[GGA-PBE] ZrS2Cl2 in C2/m: formation energy = -1.43 eV/atom
[GGA-PBE] hexagonal ZrN in P6₃/mmc (remark: doubtful: it includes the strain energy of another functional's geometry): formation energy = -1.40 eV/atom [expt.: ZrN (Fm-3m): formation enthalpy -365.3 kJ/mol (298.15 K)]
[r²SCAN] hexagonal KCu₃Sb₅ in P6/mmm: formation energy = 0.02 eV/atom
[GGA-PBE] antifluorite Rh₂P: formation energy = -0.75 eV/atom
[r²SCAN] orthorhombic CaLuAlO₄ in Aem2: formation energy = -3.47 eV/atom
[r²SCAN] tetragonal AgGaS₂: formation energy = -0.63 eV/atom [expt.: formation enthalpy -302.8 kJ/mol (298 K, EMF)]
[GGA-PBE] orthorhombic Cs₂HgTe₂ in Ibam: formation energy = -0.81 eV/atom
[HSEsol] cubic BaPt in Fm-3m: formation energy = -0.64 eV/atom
[GGA-PBEsol] cubic Ta₇Ga in Pm-3: formation energy = -0.08 eV/atom
[r2SCAN+rVV10] monoclinic V₂PO₄N in Cc: formation energy = -2.24 eV/atom
[r²SCAN] monoclinic Na₃TlCeO₅ in C2/m: formation energy = -2.06 eV/atom
[r²SCAN] LaW3O9 in P-3m1: formation energy = -2.59 eV/atom